Computed values

Calculations on Cs<sub>3</sub>PuP<sub>2</sub>O<sub>8</sub> (space group C2/m, monoclinic) with r2SCAN+U yield an electrons per atom (filled shells, Cs 5p) of 5.9, a band centre from the valence band top (filled shells, Cs 5p) of -8.74 eV, an electrons per atom (filled shells, Pu 6d) of 1.3, a band centre from the valence band top (filled shells, Pu 6d) of -5.74 eV, an electrons per atom (filled shells, Pu 5f) of 5.2 and a band centre from the valence band top (filled shells, Pu 5f) of -0.49 eV.
With r2SCAN+rVV10, we obtain for ScGdBr<sub>6</sub> (space group C2, monoclinic) an other spins edge below the valence band top of 0.09 eV and an other spins edge above the conduction band bottom of 0.05 eV.
With vdW-DF2, we obtain for WAlO4 (space group Cmmm) a lowest optical phonon at the zone centre (negative if imaginary) of 157.5 cm⁻¹.
Calculations on Zr<sub>3</sub>CdSe (space group Cmcm, orthorhombic) with r2SCAN+D3(BJ)-ATM yield a computed band gap of 0.00 eV.
With HSE06, we obtain for S on O's site in amorphous Zr2Al2O7 (remark: this method failed its lab check; a learned potential made the glass; the carrier often lies away from the defect) a standard deviation over sites of the transition level above valence band (0/-1) of 0.17 eV.
With phonons at Γ and the response to a field (r2SCAN+rVV10), we obtain for Sr3LuBi3 (space group P213) (temperature: 600, bands: hse06, carriers: holes, doping: 19) a static permittivity, as AMSET was given it of 24.9 and a polar phonon's effective energy of 13 meV.
Calculations on Bi<sub>3</sub>Rh (space group Im-3, cubic) with r2SCAN+rVV10 yield a net moment of 0.00 μB/atom.
Calculations on C16H12FeN8 (space group C2/c) with r2SCAN+rVV10 yield an elastic constant (C11) of 23.5 GPa, an elastic constant (C12) of 18.9 GPa, an elastic constant (C13) of 19.4 GPa, an elastic constant (C22) of 35.9 GPa, an elastic constant (C23) of 15.0 GPa and an elastic constant (C33) of 30.1 GPa.
With r2SCAN + SOC, we obtain for HfMnSrN<sub>3</sub> (space group P2<sub>1</sub>/m, monoclinic) an orbital moments (spins along [1 0 −0.30], Mn) of -0.011 μB.
Calculations on Sc<sub>8</sub>Ge<sub>3</sub>SbTe<sub>4</sub> (space group R-3m, rhombohedral) with r2SCAN yield a shear modulus of 45.8 GPa, a Young's modulus of 113 GPa, a Poisson ratio of 0.24, a density of 5.24 g/cm³, a hydrostatic bulk modulus of 71.2 GPa and a universal anisotropy index of 0.40.
With r2SCAN, we obtain for AlZrSc (space group I4mm, tetragonal) a wavelength (dip in reflectance) of 450 nm and a reflectance (dip in reflectance) of 46 %.
With r2SCAN, we obtain for Ge<sub>6</sub>SiC (space group P3m1, trigonal) (under biaxial strain of -0.75% in the (0001) plane) a lowest optical phonon at the zone centre (negative if imaginary) of 56.29 cm⁻¹.
With r2SCAN+rVV10, we obtain for Sb<sub>2</sub>SiSe<sub>5</sub> (space group Cmc2<sub>1</sub>, orthorhombic) a density of 4.53 g/cm³, an energy above competing phases of 117 meV/atom and a cohesive energy of 3.24 eV/atom.
Calculations on Sr3Ag8Al3 (space group C2/m) with r2SCAN yield a unscreened plasma energy of free electrons of 3.91 eV, a least unscreened plasma energy over polarisations of 3.33 eV, a lowest plasmon of 9.01 eV, a plasmonic quality −ε1/ε2 at 633 nm of 0.81, a sunlight absorbed by an opaque piece of 30 % and a daylight through a 10 nm film of 35 %.
Calculations on PdGdSi (space group Pmmn, orthorhombic) with r2SCAN yield a states at the Fermi level of 0.32 per eV per atom.
Calculations on CeCaLi<sub>2</sub>S<sub>4</sub> (space group P2/m, monoclinic) with r2SCAN yield a mean Bader basin volume (Li) of 4.0 Å³, a mean Bader basin volume (Ca) of 12.9 Å³, a mean Bader basin volume (Ce) of 18.2 Å³ and a mean Bader basin volume (S) of 32.3 Å³.
Calculations on La2GeRuO8 (space group C2) with r2SCAN yield a net moment of 0.00 μB/atom.
With HSE06, we obtain for GaCd<sub>2</sub>CuTe<sub>4</sub> (space group I-42m, tetragonal) a computed band gap of 1.34 eV.
With r2SCAN shifted to the HSE06 gap, we obtain for Ba2GdO3Br (space group P4/nmm) a refractive index at long wavelengths of 1.91, an electronic permittivity of 3.64, a refractive index at 589 nm of 1.94, a birefringence at long wavelengths of 0.035, a birefringence at 589 nm of 0.037 and a Abbe number of 38.
With PBEsol, we obtain for Sr<sub>2</sub>Ca<sub>2</sub>SbBiO (space group I4mm, tetragonal) (-2% [001] uniaxial strain) a volume of 27.1 Å³/atom.
With r2SCAN shifted to the HSE06 gap, we obtain for Ag<sub>5</sub>CaF<sub>8</sub> (space group I-4, tetragonal) a refractive index at 589 nm (across c) of 1.74 and a refractive index at 589 nm (along c) of 1.59.
With r2SCAN, we obtain for IrNa<sub>2</sub>Rb<sub>3</sub>O<sub>6</sub> (space group C2/m, monoclinic) a computed band gap with spin-orbit coupling of 0.00 eV.
Calculations on AlTa<sub>3</sub> (space group Cmcm, orthorhombic) with r2SCAN yield a volume of 17.3 Å³/atom.
Calculations on In<sub>3</sub>ZnPd<sub>3</sub> (space group R-3m, rhombohedral) with r2SCAN yield an energy of formation of -0.46 eV/atom.
Calculations on AgUS3 (space group R3c) with HSE06 yield a computed band gap of 1.22 eV.
With r2SCAN+rVV10, we obtain for PtSeS (space group C2/m) (at 300 K) a frequency below which heat is carried (50%) of 62 cm-1 and a frequency below which heat is carried (90%) of 118 cm-1.
Calculations on RhSe (space group R3m, rhombohedral) with r2SCAN yield a plasma frequency of 3.28 eV, a rms Fermi velocity of 4.04 ×10⁵ m/s, a resistivity times mean free path of 19.6 ×10⁻¹⁶ Ω m², a lowest plasma frequency of 2.44 eV, a highest plasma frequency of 4.51 eV and a resistivity times mean free path along best axis of 11.4 ×10⁻¹⁶ Ω m².
With r2SCAN, we obtain for the (100) surface of MgIn (space group P4/mmm) (ending in half a plane of In over Mg) a tensile surface stress averaged over directions of 0.7 N/m.
Calculations on In<sub>4</sub>NP<sub>2</sub>As (space group R3m, rhombohedral) (at 6 GPa) with PBEsol yield a lowest optical phonon at the zone centre (negative if imaginary) of 27.40 cm⁻¹.
With r2SCAN, we obtain for melt-quenched amorphous Ga<sub>30.8</sub>Sn<sub>7.7</sub>O<sub>61.5</sub> (remark: a learned potential made the glass) a static dielectric constant of 12.537.
With r2SCAN+U, we obtain for PuTl<sub>2</sub>F<sub>6</sub> (space group Immm, orthorhombic) a sizes of spin moments (with spin-orbit coupling, Pu) of 3.40 μB and a net spin moment (with spin-orbit coupling) of 3.86 μB per formula unit.
Calculations on V<sub>2</sub>CrSe<sub>4</sub>S<sub>2</sub> (space group P3m1, trigonal) with r2SCAN+rVV10 (remark: has imaginary modes) yield a most imaginary phonon frequency of -45 cm-1 and a highest phonon frequency of 377 cm-1.